Calculated properties

Within r²SCAN+rVV10, tetragonal Ba₅Sb₂OS (P4/mmm) is found to have a K0 of 39 GPa.
Within DFT-r2SCAN, hexagonal GaZr₃C₂ (P6₃/mmc) is found to have a K0 of 155 GPa.